Simulation summary

At the r2SCAN+rVV10 level, VO3 in C2/m, #12 (remark: without LO-TO splitting) shows an ω_max(Γ) of 1605 cm-1. At the r2SCAN shifted to the HSE06 gap level, Nb2FeRuAs2 in Pm shows a n(589 nm) at 37° from the a axis of 5.58, a refractive index at 589 nm for light polarized along b of 5.61 and a refractive index (589 nm, 27° from c) of 5.62. At the r2SCAN+U shifted to the HSE06 gap level, CaNi2RuO6 in R3, #146 shows a calculated absorption threshold measured from the band-gap energy of 0.06 eV, a direct absorption edge (α = 10 μm⁻¹) of 1.91 eV, a 589 nm absorption coefficient due to k-conserving transitions of 31 per μm and an ideal solar cell efficiency η (thickness L = 0.5 μm, direct absorption) of 24.5 %. According to DFT (r2SCAN), La3NiSn in P63/mmc has a bandwidth of hyperbolic dispersion of 0.00 eV and an avg. Im ε_inter for λ from 800 to 2500 nm of 36. According to DFT (PBEsol), K2NaNbSe4 in I-42m, #121 has a minimum optical phonon frequency ω_min at the Γ point (imaginary modes negative) of 60.16 cm-1, an average electronic part of the relative permittivity of 5.264 and a long-wavelength index of refraction (isotropic average) of 2.294. According to r2SCAN with HSE06 band edges, the point defect O_i in Li5TaO5 in C2/m, #12 has a N_unpaired (q = +2) of 0.00, a N_unpaired (q = +1) of 1, a N_unpaired (q = 0) of 0.00, a N_unpaired (q = -1) of 1 and a N_unpaired (q = -2) of 0.00. According to DFT (r2SCAN), YMg5Sn6 in C2/m, #12 has a free-carrier plasma energy without interband screening of 5.43 eV, a smallest principal value of unscreened ħω_p of 3.13 eV, a lowest plasmon excitation energy of 12.94 eV, a −ε_1/ε_2 at 633 nm of 0.29, a solar absorptance at zero transmittance of 30 % and a daylight transmittance of a 10 nm film of 18 %. At the HSE06+D3 level, InGaTe2 in R3m, #160 shows a V/N of 31 Å^3/atom. At the DFT (r2SCAN) level, a V5Si3 contact on Si(110), with Bi segregated at the interface shows an interface energy E_int of 1.90 J m-2. At the TM level, BaCuGe2 in R-3m shows a density of states within about 0.2 eV of the Fermi energy of 0.350 states/eV per atom and a Fermi velocity averaged over the Fermi surface of 6.384 10⁵ m/s. At the DFT (PBEsol) level, hexagonal Gd2O3 in P-3m1, #164 (+3.38% shear deformation between [1-100] and [0001]) shows a largest local magnetic moment (spin contribution) of 6.838 Bohr magnetons, a strain-induced change in total energy of 3.935 meV per atom and a τ of 2.699 GPa. At the DD-r2SCANH with spin-orbit coupling level, SiSe2 in P21/c, #14 shows a calculated E_gap of 3.7 eV. Measurements on SiSe2 (phase not stated) find a band gap of 2.4 eV. At the DFT (r2SCAN) level, the (001) surface plane of Co3Sn5Si in C2/m, #12 (remark: perhaps lowered by a distortion) shows a surface energy per unit area of 1.0 J m-2. At the DFT (r2SCAN) level, V3RhIr2 in P4/mmm, #123 shows a Re ε_r at 633 nm wavelength of 8.0 and an imaginary part of the dielectric function at 633 nm of 38. At the DFT (r2SCAN) level, a Ho contact on CdSe(0001) shows an interface energy E_int of -2.50 J m-2. At the DFT (r2SCAN) level, Mg2MnPd8 in C2/m, #12 (remark: metallic, and in good metals electrons carry most of the heat) shows a bulk/shear modulus ratio of 2.76, a longitudinal wave speed c_L of 4.73 km/s, a shear-wave speed c_s of 2.34 km/s, an average sound velocity of 2.63 km/s, a Debye temp. of 316 K and a minimal lattice thermal conductivity (k_min) of 0.85 W/mK.